Formula  Functional  Remark  Result
tetragonal copper aluminum disulfide (110) covered by cubic silicon (110), lattice match 2  r²SCAN+rVV10  -  interfacial separation energy per unit area 2.05 J/m^2; min. cross-interface atomic distance 2.24 Å
Pt3Sn (111) bonded to β-gallia-type gallium oxide (010)  r²SCAN+rVV10  this method failed a lab check: a work of adhesion's change between two substrates  interfacial cleavage energy 1.63 J/m^2; W_ad (capped at 2γ_metal) 1.63 J/m^2; wetting angle 93 °
rhombohedral Ba2NF (0001) covered by hexagonal molybdenum ditelluride (0001)  r²SCAN+rVV10  -  work of separation (WoS) 0.387 J/m^2; smallest cross-interface atomic separation 3.04 Å
R-3m RbYS2(0001) on Fm-3m Cs2ZrCl6(111)  r²SCAN+rVV10  -  work of separation (WoS) 0.387 J/m^2; smallest cross-interface atomic separation 3.27 Å; interfacial dipole energy -1.66 eV